{"compound": "YMg2Ni2", "space_group": "I4/mmm", "method": "r²SCAN", "cell volume [Å³]": 182.5, "number of formula units Z": 2}
{"compound": "Y3PtGa3Sn2", "space_group": "P-62m", "method": "r²SCAN", "unit cell volume [Å³]": 199.5, "number of formula units Z": 1, "volume per atom [Å³]": 22.17}
{"compound": "wurtzite CdTe", "space_group": "P63mc", "method": "HSE06", "unit cell volume (4 atoms) [Å³]": 141.5}
{"compound": "Sr3Au2Sn2Pb2", "space_group": "Cm, monoclinic", "method": "PBEsol", "conventional cell volume (Z = 2) [Å³]": 517.2, "volume per atom [Å³]": 28.73}
{"compound": "CaTiTeO6", "space_group": "P21", "method": "r²SCAN", "unit cell volume [Å³]": 219.1, "number of formula units Z": 2}
{"compound": "Ge5S3Te2", "space_group": "Immm, orthorhombic", "method": "PET-MAD-S 1.6 (machine-learned potential)", "conventional cell volume [Å³]": 454.0, "number of formula units Z": 2}
{"compound": "Ti4AuC2S", "space_group": "P-6m2", "method": "PBEsol", "volume of the unit cell (Z = 1) [Å³]": 102.6, "volume per atom [Å³]": 12.82}
{"compound": "Zr3Zn", "space_group": "P4/mmm", "method": "r²SCAN", "unit-cell volume (Z = 1) [Å³]": 84.12}
{"compound": "Ni7Ge", "space_group": "Fm-3m, cubic", "method": "PBEsol", "cell volume [Å³]": 341.4, "number of formula units Z": 4, "volume per atom [Å³]": 10.67}
{"compound": "TlBiTe2", "space_group": "R-3m, rhombohedral", "method": "r²SCAN", "volume of the unit cell (hexagonal axes, 12 atoms) [Å³]": 428.1}
{"compound": "Mn5Co", "space_group": "P-62m, hexagonal", "method": "PET-OMat-S (machine-learned potential)", "unit cell volume (6 atoms) [Å³]": 63.41, "volume per atom [Å³]": 10.57}
{"compound": "AgLuTe2", "space_group": "R-3m, rhombohedral", "method": "r²SCAN", "conventional cell volume (hexagonal axes) [Å³]": 340.8, "number of atoms in the cell": 12, "volume per atom [Å³]": 28.40}